Computed values

| Compound | Space group | Functional | Remark | Result |
|---|---|---|---|---|
| BaIrPtS6 | #149 | PBEsol | - | cell volume V (9 atoms) 222.6 Å³ |
| thallium trifluoride (TlF3) | #62 | r2SCAN | - | cell volume V 200.3 Å³; number of atoms in the cell 16 |
| KNaAg3F5 | I4mm | r2SCAN+U | - | cell volume V (Z = 2) 303.0 Å³ |
| Al4GeSiTe2 | #8 | r2SCAN+rVV10 | - | cell volume V 416.0 Å³; number of atoms in the cell 16 |
| ZrTiMn4 | #216 | mBEEF | doubtful | cell volume V (24 atoms) 332.0 Å³ |
| ScAlN2 | #59 | rSCAN | - | cell volume V 78.92 Å³; number of atoms in the cell 8 |
| KYTe2 | #166 | SevenNet-0 (machine-learned potential) | - | cell volume V (hexagonal axes, Z = 3) 435.1 Å³ |
| V13Cu3 | #123 | MACE-MPA-0 (machine-learned potential) | - | cell volume V (Z = 1) 208.1 Å³; volume per atom 13.00 Å³ |
| tin ditelluride (SnTe2) | #166 | r2SCAN+D3(BJ) | - | cell volume V (hexagonal axes) 566.8 Å³; number of atoms in the cell 18 |
| Ga3AlSb3As | #38 | MACE-MPA-0 (machine-learned potential) | - | cell volume V 450.7 Å³; number of formula units Z 2 |
| Ba2Zn4GaSi3 | #115 | r2SCAN | - | cell volume V 207.8 Å³; number of formula units Z 1; volume per atom 20.78 Å³ |
| K2NiF4-type Ca2SiO4 | I4/mmm | r2SCAN | - | cell volume V 148.0 Å³; number of atoms in the cell 14 |
| In2Ga2Te2SeS | #8 | rev-vdW-DF2 | - | cell volume V 472.6 Å³; number of atoms in the cell 16 |
| La6IrO12 | #148 | LDA | - | cell volume V (hexagonal axes) 871.9 Å³; number of atoms in the cell 57; volume per atom 15.30 Å³ |
| B3AsP2 | #160 | PBE0 | - | cell volume V (hexagonal axes, 18 atoms) 220.0 Å³; volume per atom 12.22 Å³ |
| ScSbSTe2 | R3m | optB88-vdW | - | cell volume V (hexagonal axes) 427.9 Å³; number of atoms in the cell 15 |
| AlN | Fm-3m | r2SCAN | - | cell volume V (Z = 4) 65.83 Å³ |
| strontium orthogermanate (Sr2GeO4) | #139 | r2SCAN+rVV10 | - | cell volume V (14 atoms) 180.2 Å³ |
| MgMnP2O7 | P-1 | r2SCAN+U | - | cell volume V 242.2 Å³; number of formula units Z 2; volume per atom 11.01 Å³ |
| Cd3MgS2Se2 | #65 | SOGGA11 | - | cell volume V 338.1 Å³; number of atoms in the cell 16 |
| Hg2CrO4 | #15 | r2SCAN+rVV10 | - | cell volume V 449.8 Å³; number of formula units Z 4 |
| titanium mononitride (TiN) | - | PBE+D3 | - | cell volume V (Z = 4) 74.40 Å³ |
| Pb2SnZnSe4 | #6 | r2SCAN | - | cell volume V 251.2 Å³; number of formula units Z 1; volume per atom 31.40 Å³ |
| La2Pd4Pt2Ga | #12 | MACE-MPA-0 (machine-learned potential) | - | cell volume V 351.8 Å³; number of atoms in the cell 18; volume per atom 19.54 Å³ |